DFT results

Q: What does r2SCAN with HSE06 band edges give for C on As's site in Cd2Si2AsP3 in C2 (in the growth that favours it most)?
A: The formation energy E_f of the defect with charge +1 for a Fermi level at the top of the valence band is 3.51 eV, the formation energy E_f of the defect with charge 0 for a Fermi level at the top of the valence band is 3.01 eV and the formation energy E_f of the defect with charge -1 for a Fermi level at the top of the valence band is 3.04 eV.

Q: What does r2SCAN+rVV10 give for Ti(0001) deposited on TiN(110) (remark: this method failed its lab check)?
A: The reversible work per unit area to separate the interface into two free surfaces is 4.76 J/m^2, the work of adhesion (capped at twice the metal surface energy) is 4.76 J/m^2 and the equilibrium contact angle is 12 deg.

Task: estimate the r2SCAN+U result for Mn3Fe3(PO4)4 in P21.
Answer: electron density-of-states effective mass 0.41 m₀, effective conduction band density of states (300 K) 6.5e+18 cm⁻³, energy separation to the next conduction band of the same spin 0.21 eV, separation between Ec↑ and Ec↓ 0.11 eV, valence-band density-of-states effective mass 21 m₀ and valence band effective density of states Nv at 300 K 2.5e+21 cm⁻³

Task: estimate the r2SCAN meta-GGA result for the (20-1) surface of Sr2ZrTaO6 in C2/m (ending in half a plane of Zr over 2 O).
Answer: mean in-plane tensile surface stress 0.5 N/m

Q: What does r2SCAN meta-GGA give for orthorhombic CuAuIn in Imma, No. 74?
A: The Fermi-level density of states g(EF) in the presence of SOC is 0.28 per eV per atom.

Task: estimate the r2SCAN+U result for a neutral O-site vacancy (V_O) in rhombohedral Sr6Ni5O15 in R32, No. 155 (site 18f at 0.02 0.16 0.12, O-rich).
Answer: net moment change 0.0 μB

Task: estimate the r2SCAN+rVV10 result for tetragonal SrPa2Se5 in I4/mcm, No. 140.
Answer: Sr-site Vzz 0.35 ×10²¹ V/m², strontium electric field gradient (EFG) asymmetry parameter 0.00, abs(CQ) for Sr 2.56 MHz and highest nuclear quadrupole resonance frequency of strontium 0.427 MHz

Q: What does r2SCAN+rVV10 give for trigonal SnSbTe2I in P321, No. 150?
A: The sliding energy barrier is 0.70 meV/Å² and the interlayer sliding barrier (at the harder gap if there are two) is 0.91 meV/Å².

Task: estimate the optB86b-vdW result for monoclinic ScSbS3 in P2_1/m, No. 11.
Answer: magnetic moment per atom 0.00 μ_B/atom

Task: estimate the r2SCAN meta-GGA result for Ta2Ir2InSb in I-42d (remark: signs depend on the cell's orientation).
Answer: piezoelectric matrix element e14 (stress-charge form) 0.78 C/m² and piezoelectric matrix element e36 (stress-charge form) 0.81 C/m²

Task: estimate the HSE06 hybrid DFT result for a Si atom occupying an As lattice site (Si_As) (site 2 of 3) in trigonal Al4PAs3 in P3m1, No. 156 (1 in 12).
Answer: substitution energy E_sub 2.56 eV

Task: estimate the r2SCAN meta-GGA result for monoclinic InWN3 in P2_1, No. 4.
Answer: volumetric mass density 5.96 g/cm^3, energy relative to competing phases 171 meV/atom and cohesive energy Ec 5.10 eV atom⁻¹

Q: What does r2SCAN+rVV10 give for a-Si–Ba–B–O–N (22.5 at.% Si, 13.2 at.% Ba, 6.8 at.% B, 35.6 at.% O and 21.9 at.% N) (remark: a learned potential made the glass)?
A: The ε∞ is 3.10 and the ε(0) is 9.81.

Task: estimate the r2SCAN meta-GGA result for orthorhombic Y5IrIn2 in Pnma, No. 62.
Answer: mean atoms-in-molecules (AIM) charge on Y 1.46 e, mean atoms-in-molecules (AIM) charge on Ir -3.01 e and mean atoms-in-molecules (AIM) charge on In -2.13 e

Q: What does HISS give for TaNbN2 in Pmma (1 + 1 superlattice)?
A: The calculated VBM–CBM gap is 0.00 eV.

Q: What does r2SCAN meta-GGA give for CaV2Al4 in I4/mmm (remark: metallic, and in good metals electrons carry most of the heat)?
A: The Pugh's ratio B/G is 1.23, the longitudinal sound velocity vL is 7.41 km s⁻¹, the vt is 4.63 km s⁻¹, the Debye velocity is 5.10 km s⁻¹, the characteristic Debye temperature Θ is 584 K and the minimum lattice contribution to the thermal conductivity is 1.4 W/(m·K).